With r2SCAN+rVV10, we obtain for PbHf2N3 in P-3m1 a magnetic moment of 0.00 μB per formula unit.
Calculations on Al4Ir7CoMn4 in P-43m, cubic with TM (remark: another spin order may be lower) yield a magnetic moment of 16.05 μB per formula unit.
Calculations on Cu4BaO5 in I4/mmm, tetragonal with r2SCAN yield a magnetic moment of 0.00 μB per formula unit.
With PBE, we obtain for MnCuNaSe2 in P21/m, monoclinic a magnetic moment of 0.00 μB per formula unit.
Calculations on Rh3Li2B2 in Pbam, orthorhombic with PBE yield a magnetic moment of 0.00 μB per formula unit.
With r2SCAN+rVV10, we obtain for Mn3TaHf2 in Pbcm, orthorhombic (remark: the magnetic order is undecided) a magnetic moment of 0.00 μB per formula unit.
Calculations on TaBiS3 in Pma2, orthorhombic with r2SCAN+rVV10 yield a magnetic moment of 0.00 μB per formula unit.
Calculations on MgCaSi in F-43m, cubic with r2SCAN+rVV10 yield a magnetic moment of 0.00 μB per formula unit.
Calculations on C-type GaP3O9 with r2SCAN yield a magnetic moment of 0.00 μB per formula unit.
With r2SCAN+rVV10, we obtain for Ir2Se2BrCl in P3m1, trigonal a magnetic moment of 0.00 μB per formula unit.
Calculations on Ba8PtHf7O24 in P-3m1 with r2SCAN yield a magnetic moment of 0.00 μB per formula unit.
Calculations on Bi2Mg3O6 in C2/m with r2SCAN yield a magnetic moment of 0.00 μB per formula unit.